Within optB88-vdW, Rb3RhO4 in I4/mmm is found to have a magnetization M of 0.25 Bohr magnetons per atom. PbCeAuTe3 in P2_1/m was studied in r2SCAN+rVV10, where its magnetization M equals 0.00 Bohr magnetons per atom. TiNb5C4 in C2/m was studied in DFT (r2SCAN), where its magnetization M equals 0.00 Bohr magnetons per atom. Within DFT (r2SCAN), Bi3RhZrIr3O14 in R-3m (remark: the magnetic order is undecided) is found to have a magnetization M of 0.03 Bohr magnetons per atom. K3Ac2PuO6 in C2/m was studied in r2SCAN+U, where its magnetization M equals 0.00 Bohr magnetons per atom. Within AM05, CoCrRhSe4 in Cm (parallel spins) is found to have a magnetization M of 0.36 Bohr magnetons per atom. Within r2SCAN+U, CuCr2WO8 in Cmmm is found to have a magnetization M of 0.25 Bohr magnetons per atom. Ag2Cu2Cl5 in P2_1/m was studied in r2SCAN+U+rVV10, where its magnetization M equals 0.00 Bohr magnetons per atom. Within r2SCAN+U, VOF in Pna2_1 is found to have a magnetization M of 0.67 Bohr magnetons per atom. Within hybrid DFT (HSE06), cubic perovskite TlNiF3 ((110) biaxial strain, ε = -1%) is found to have a magnetization M of 0.00 Bohr magnetons per atom. In experiments on unstrained TlNiF3 (6H, P63/mmc), the saturation moment per atom is 0.084 μB (77 K). Within DFT (r2SCAN), Al(IO3)3 in P6_3 is found to have a magnetization M of 0.00 Bohr magnetons per atom. Within DFT (PBEsol), Ti2O3 in Ia-3 (on the lattice of Mn2O3) is found to have a magnetization M of 0.33 Bohr magnetons per atom. Within DFT (r2SCAN), TiFeB2 in P2_1/c is found to have a magnetization M of 0.54 Bohr magnetons per atom. Within DFT (r2SCAN), RaSc(BO3)F2 in P-62c is found to have a magnetization M of 0.00 Bohr magnetons per atom. Within r2SCAN+U, LiTiVO4 in Imma is found to have a magnetization M of 0.00 Bohr magnetons per atom. SrLa2Co in P-3m1 was studied in DFT (r2SCAN), where its magnetization M equals 0.10 Bohr magnetons per atom. TlSrTiCl6 in Cc was studied in r2SCAN+U+rVV10, where its magnetization M equals 0.11 Bohr magnetons per atom. Rh3CoCu6Al2 in Cm was studied in HSE03, where its magnetization M equals 0.23 Bohr magnetons per atom. CoRh5Al6 in Immm was studied in DFT (r2SCAN), where its magnetization M equals 0.00 Bohr magnetons per atom. Within DFT (r2SCAN), Co2Pt2IrAl in P4mm (on the lattice of Co2Pt2NiAl) is found to have a magnetization M of 0.66 Bohr magnetons per atom. MnFeGe2 in Cmmm was studied in DFT (r2SCAN), where its magnetization M equals 0.00 Bohr magnetons per atom. ScCo2B4 in Immm was studied in DFT (r2SCAN), where its magnetization M equals 0.00 Bohr magnetons per atom. Within DFT-LDA, Cr3N in P-6m2 is found to have a magnetization M of 0.00 Bohr magnetons per atom. Within DFT (PBEsol), CrIn2Se2S2 in Imma (ferromagnetic (110) sheets with alternating magnetization) is found to have a magnetization M of 0.00 Bohr magnetons per atom.